Computed values

| crystal | space group | theory | result |
|---|---|---|---|
| rubidium calcium cerium selenide Rb2CaCe2Se6 | C2/m | r2SCAN+rVV10 | VBM-referenced center of mass of the occupied Se 4p partial DOS -1.02 eV |
| rubidium mercury protactinium bromide RbHg2PaBr6 | P2_1/c | r2SCAN+rVV10 | VBM-referenced center of mass of the occupied Pa 5f partial DOS -2.12 eV; Br 4p orbital occupancy per atom 5.2; VBM-referenced center of mass of the occupied Br 4p partial DOS -2.43 eV |
| cesium cerium bromide CsCe2Br7 | Pnma | r2SCAN+U | VBM-referenced center of mass of the occupied Br 4p partial DOS -2.29 eV |
| barium indium telluride Ba4InTe5 | I4 | r2SCAN+rVV10 | VBM-referenced center of mass of the occupied Te 5s partial DOS -10.13 eV; Te 5p orbital occupancy per atom 5.2; VBM-referenced center of mass of the occupied Te 5p partial DOS -1.72 eV |
| Cs2NaAlBi2 | Ibam | r2SCAN+rVV10 | VBM-referenced center of mass of the occupied Bi 6p partial DOS -1.28 eV |
| radium gadolinium copper selenide RaGdCuSe3 | Cmcm | r2SCAN+rVV10 | VBM-referenced center of mass of the occupied Se 4p partial DOS -2.59 eV |
| lanthanum chromium sulfide La3CrS6 | Pnnm | r2SCAN | VBM-referenced center of mass of the occupied S 3p partial DOS -2.44 eV |
| silver copper aluminum telluride AgCuAl2Te4 | I-4 | r2SCAN+rVV10 | VBM-referenced center of mass of the occupied Te 5s partial DOS -11.59 eV; Te 5p orbital occupancy per atom 4.5; VBM-referenced center of mass of the occupied Te 5p partial DOS -3.04 eV |